Computed values

1. ScNiAuIn (F-43m): r²SCAN N(E_F) 0.55 per eV per atom
2. C2H5N4O3PZn (C2/c): r²SCAN+rVV10 elastic constant C11 23.9 GPa, elastic constant C12 13.3 GPa, elastic constant C13 14.9 GPa, elastic constant C22 106 GPa, elastic constant C23 15.9 GPa, elastic constant C33 39.6 GPa
3. ScZn₃ (Cmcm, #63): r²SCAN bare Drude plasma energy 5.13 eV, lowest unscreened intraband plasma energy over electric-field directions 4.38 eV, energy of the lowest plasmon mode 13.58 eV, LSPR quality factor −ε′/ε″ (λ = 633 nm) 0.57, solar absorptance α_s (opaque) 36 %, daylight transmission at 10 nm thickness 31 %
4. CaCuF₅ (C2/c, #15): r²SCAN nearest-neighbour Cu–F distance 1.84 Å, nearest-neighbour Ca–F distance 2.20 Å
5. AuPd2Zn (P4/mmm): HISS (remark: doubtful: it relaxed to a cell whose proportions differ from the given one's by over 8%) volume 15.3 Å3/atom
6. MgCd₂Hg₂Se₅ (I-4m2, #119): HSE volume 28.7 Å3/atom
7. 3C-SiC (F-43m), K on Si's site: r²SCAN with HSE06 band edges zero-phonon line (ZPL) for hole capture at q = 0 1.53 eV
8. CaAgAl₆ (P4/mmm, #123): GGA-PBEsol bulk resistivity at room temperature 16.2 μΩ·cm
9. Ca₃Mg₃In₂Ga (P-62m, #189): r²SCAN absorption cross section per particle volume (C_abs/V) for a small sphere immersed in water, 400 to 700 nm 19 μm²/μm³, absorption cross section per particle volume (C_abs/V) for a small sphere immersed in water, 700 to 1350 nm 4.7 μm²/μm³
10. Ga2GeSe (I-42d): r²SCAN static dielectric constant ε_0 15.9
11. LaBiF6 (Amm2): r²SCAN (remark: has imaginary modes) largest imaginary phonon frequency -27 1/cm, largest phonon frequency in the Brillouin zone 465 1/cm, zone-center wavenumber ν_LO of the highest longitudinal mode 460 1/cm
12. Hf₃Pt₂NiGe₃ (P3m1, #156): PBEsol+DMFT long-time d-shell moment in the paramagnet (maximum over sites) 0.000 μB, largest instantaneous d-shell magnetic moment 1.016 μB
13. delafossite LaCuO2 (R-3m), interstitial O, in the growth that favours it most: r²SCAN with HSE06 band edges (remark: further charges may be stable) defect formation enthalpy with the Fermi energy at midgap 0.73 eV
14. NaMn(SO₄)₂ (P-1, #2): r²SCAN+U shifted to the HSE06 gap zero-frequency electronic refractive index 1.73, high-frequency dielectric constant 2.99, RI at 589 nm 1.79, long-wavelength birefringence 0.162, birefringence at a wavelength of 589 nm 0.212, reciprocal dispersive power 13
15. Y(OH)3 (R-3): r²SCAN ΔE_f -2.09 eV/atom; vs lab value: Y(OH)3 (P63/m): formation enthalpy -337.6 kcal/mol (298 K)
16. K₄AmNb₅O₁₅ (C2/m, #12): r²SCAN N(E_F) 0.18 per eV per atom
17. B4 ZnO, vacancy-silicon pair (v_Zn–Si_Zn): r²SCAN energy of the lowest-lying structure found with net charge 0 and pair distance 4.56 Å, referenced to the closest pair 0.63 eV
18. Rb₂Ba₂UO₆ (C2/m, #12): r²SCAN with spin–orbit coupling SOC-induced valence-band spin splitting 0.00 meV, k-linear spin-splitting coefficient of the valence band 0.00 eV Å, CB spin splitting 0.00 meV, linear spin-splitting coefficient of the conduction band 0.00 eV Å
19. CaZrTeO₆ (P312, #149): r²SCAN shifted to the HSE06 gap direct absorption onset at α = 1 μm⁻¹ 5.03 eV, theoretical onset–gap separation (E_onset − E_gap) 0.47 eV, direct absorption onset at α = 10 μm⁻¹ 5.66 eV, direct absorption coefficient at 589 nm 0.00 per μm, ideal solar cell efficiency for a 0.5 μm thick absorber with direct absorption only 0.0 %
20. baddeleyite-type HfO₂, vacancy-niobium pair (v_O–Nb_Hf): r²SCAN energy of the lowest-lying structure found with net charge +3 and pair distance 3.57 Å, referenced to the closest pair -0.02 eV, energy of the lowest-lying structure found with net charge +3 and pair distance 3.73 Å, referenced to the closest pair -0.05 eV, energy of the lowest-lying structure found with net charge +3 and pair distance 3.92 Å, referenced to the closest pair 0.02 eV, energy of the lowest-lying structure found with net charge +3 and pair distance 4.28 Å, referenced to the closest pair -0.09 eV, energy of the lowest-lying structure found with net charge +3 and pair distance 4.52 Å, referenced to the closest pair -0.07 eV, energy of the lowest-lying structure found with net charge +3 and pair distance 4.77 Å, referenced to the closest pair -0.07 eV
21. α-CaGe₂: HSE06 with spin–orbit coupling intrinsic a-axis conductivity per unit relaxation time (σ_a/τ) at T = 300 K 52 ×10¹⁸ per Ω m s, intrinsic a-axis conductivity per unit relaxation time (σ_a/τ) at T = 600 K 53 ×10¹⁸ per Ω m s, intrinsic a-axis conductivity per unit relaxation time (σ_a/τ) at T = 900 K 56 ×10¹⁸ per Ω m s, ratio of c-axis electrical conductivity to relaxation time at 300 K without doping 51 ×10¹⁸ per Ω m s, ratio of c-axis electrical conductivity to relaxation time at 600 K without doping 53 ×10¹⁸ per Ω m s, ratio of c-axis electrical conductivity to relaxation time at 900 K without doping 55 ×10¹⁸ per Ω m s
22. RbMnScS3 (Cmcm): r²SCAN T_N 169 K, mean-field ordering temperature 384 K, Weiss temperature -496 K, magnon bandwidth W 48 meV, fastest spin-wave speed 28 km s⁻¹
23. CsReF₆ (R-3, #148): r²SCAN total magnetic moment per atom 0.25 μB/atom
24. LiCl (P6₃/mmc, #194), (10-10) facet, 12.3 Å slab: SCAN theoretical lowest direct bandgap 6.480 eV; vs lab value: bulk LiCl (rock salt, Fm-3m): band gap 9.4 eV (mostly low-temperature values)
25. ZnRhSnS4 (Imma): r²SCAN nearest-neighbour Zn–S distance 2.36 Å, nearest-neighbour Rh–S distance 2.38 Å, nearest-neighbour Sn–S distance 2.55 Å
26. In(TeO₃)F (P2₁/m, #11): r²SCAN bulk modulus B_0 60 GPa
27. TaPt (Pmma, #51): EAM (force field) (remark: doubtful: it relaxed to a cell whose proportions differ from the given one's by over 8%) volume 16.7 Å3/atom
28. Rb₄Sr₂ZrNbO₇N (P1, #1): r²SCAN+rVV10 bulk modulus B_0 41 GPa
29. P63/mmc WB2(0001) on Fd-3m C(100): r²SCAN+rVV10 shortest distance across the interface 2.13 Å, dipole-induced potential shift at the interface -0.30 eV
30. C9H10N4O (P-1): r²SCAN+rVV10 shifted to the HSE06 gap zero-frequency electronic refractive index 1.77, high-frequency dielectric constant 3.12, RI at 589 nm 1.82, long-wavelength birefringence 0.501, birefringence at a wavelength of 589 nm 0.571, reciprocal dispersive power 21
31. Ga₂AlP₃ (Pmma, #51), (100) facet: r²SCAN surface energy σ 0.52 J/m2
32. CdSb₂O₆ (P-31m, #162): r²SCAN in-plane (ab) hole effective mass 14 m₀, hole effective mass along the c axis 1.9 m₀